Simulation summary

When rhombohedral Ga2Cu15Ca2 (R-3m) is calculated with r2SCAN meta-GGA, the quadrupole coupling size (Ga) is 9.33 MHz and the highest NQR line (Ga) is 4.67 MHz.
When an O self-interstitial in tetragonal TiBa2Si2O8 (P4bm) (at the chemical potential limit most favorable to the defect) is calculated with r2SCAN with HSE06 band edges, the formation energy with Fermi level at valence band top (charge +2) is -1.78 eV, the formation energy with Fermi level at valence band top (charge 0) is 1.42 eV, the formation energy with Fermi level at valence band top (charge -1) is 5.55 eV and the formation energy with Fermi level at valence band top (charge -2) is 8.20 eV.
We ran HSE06 hybrid DFT on tetragonal PdMg5 (P4/mmm) and found that its theoretical band gap is 0.00 eV.
We ran PBEsol+SOC on trigonal NbHf2C3 (P-3m1) and found that its highest phonon energy is 87 meV.
When the (001) facet of tetragonal ZnAg2GeS4 (P-42m) is calculated with r2SCAN meta-GGA (remark: may be polar), the surface energy is 1.17 J/m².
When a Mo3Ga(111) (Pm-3n)/PoO2(111) (Fm-3m) junction is calculated with r2SCAN+rVV10 (remark: this method failed a lab check: work of separation), the work of separation is 2.90 J/m².
We ran r2SCAN meta-GGA on CaLaGa3O7 (Cmm2) and found that its energy above hull is 2 meV/atom, its cohesive energy is 5.54 eV/atom and its density is 4.99 g/cm³.
We ran r2SCAN meta-GGA on a vacancy of Mg next to interstitial H in MgO (Fm-3m) and found that its binding energy (positive if they attract) (v_Mg(-1) + H_i(+1) → v_Mg–H_i(0)) is 2.40 eV, its binding energy (positive if they attract) (v_Mg(-2) + H_i(+1) → v_Mg–H_i(-1)) is 2.82 eV and its binding energy (positive if they attract) (v_Mg(-2) + H_i(-1) → v_Mg–H_i(-3)) is -0.56 eV.
When LaAuSnTe3 (Cmcm) is calculated with r2SCAN+rVV10, the energy above hull is 104 meV/atom, the cohesive energy is 3.99 eV/atom, the density is 7.55 g/cm³ and the formation energy with spin-orbit coupling is -0.806 eV/atom.
We ran PET-OMat-S (machine-learned potential) on rhombohedral Ag4HgAs2 (R-3m) and found that its formation energy is 0.17 eV per atom.
We ran r2SCAN meta-GGA on tetragonal Sn2Nb5Ge (I4/mcm) and found that its permittivity at 633 nm (ε1) is 1.1 and its permittivity at 633 nm (ε2) is 23.
When K8I3Br4Cl (R-3m) is calculated with r2SCAN+rVV10, the mean electron effective mass is 0.38 electron masses.